Compound, Space group, Functional, Result, experiment
FH3KO4P, "P21/c, no. 14", r2SCAN, energy above hull 0.0 meV/atom; cohesive energy 4.27 eV/atom; density 2.30 g/cm³, -
BaCd2Cs2S4, "C2/m, no. 12", r2SCAN+rVV10, energy above hull 11 meV/atom; cohesive energy 3.49 eV/atom; density 4.43 g/cm³, -
CaMnOSe, "Pnma, no. 62", r2SCAN, energy above hull 0.0 meV/atom; cohesive energy 4.79 eV/atom; density 4.04 g/cm³, -
C11H7Co2N3O7, P-1, r2SCAN+rVV10, energy above hull 179 meV/atom; cohesive energy 5.36 eV/atom; density 2.31 g/cm³, -
C6H18N4O6, "P21/c, no. 14", r2SCAN+rVV10, energy above hull 338 meV/atom; cohesive energy 4.01 eV/atom; density 1.47 g/cm³, -
MnInF5, Immm, r2SCAN+U, energy above hull 82 meV/atom; density 4.05 g/cm³, -
AsCuSr, "P63/mmc, no. 194", r2SCAN, energy above hull 0.0 meV/atom; cohesive energy 3.80 eV/atom; density 5.61 g/cm³, -
CdCl6InPu, "P-31c, no. 163", r2SCAN+rVV10, energy above hull 67 meV/atom; cohesive energy 3.48 eV/atom; density 4.11 g/cm³; formation energy with spin-orbit coupling -1.741 eV/atom, -
Cl8Cs2TlU, "P2/m, no. 10", r2SCAN+U, energy above hull 124 meV/atom; density 3.49 g/cm³, -
CdO3Ti, "Pna21, no. 33", r2SCAN, energy above hull 26 meV/atom; cohesive energy 5.38 eV/atom; density 6.27 g/cm³, "CdO3Ti (orthorhombic, Pnma): density = 6.5 g/cm³ (298 K)"
ferroelastic O8P2Pb3, -, r2SCAN+rVV10, energy above hull 0.0 meV/atom; cohesive energy 5.13 eV/atom; density 7.56 g/cm³; formation energy with spin-orbit coupling -2.029 eV/atom, "density = 7.43 g/cm³ (low-temperature monoclinic, single crystal, X-ray density), formation enthalpy = -620.3 kcal/mol, or -2.069 eV/atom (single crystal, 298 K)"
As4BaCa6O17, "R-3m, no. 166", r2SCAN, energy above hull 0.0 meV/atom; cohesive energy 5.21 eV/atom; density 4.00 g/cm³, -
Br4Fr2Zn, "P21/m, no. 11", r2SCAN+rVV10, energy above hull 8 meV/atom; density 5.15 g/cm³; formation energy with spin-orbit coupling -1.638 eV/atom, -
sulvanite-type Cu3Se4V, -, r2SCAN, energy above hull 0.0 meV/atom; cohesive energy 3.88 eV/atom; density 5.32 g/cm³, -
Mn2InTaO6, R3, r2SCAN+U, energy above hull 21 meV/atom; density 6.99 g/cm³; formation energy with spin-orbit coupling -2.427 eV/atom, -
vacancy-ordered double perovskite Cl6HfRb2, -, r2SCAN+rVV10, energy above hull 0.0 meV/atom; cohesive energy 4.16 eV/atom; density 3.71 g/cm³; formation energy with spin-orbit coupling -2.361 eV/atom, -